[DFT-r2SCAN] K3Ta2As (#63): unit-cell volume (48 atoms) = 2268 Å³, volume per atom = 47.24 Å³
[DFT-r2SCAN] D019 YAl3 (P63/mmc): unit-cell volume (Z = 2) = 157.0 Å³
[SevenNet-l3i5+D3(BJ) (machine-learned potential)] Sr2PtH4 (#139): unit-cell volume (14 atoms) = 197.5 Å³
[DFT-r2SCAN] La2Cu2Se5 (#84): unit-cell volume = 456.3 Å³, number of atoms in the cell = 18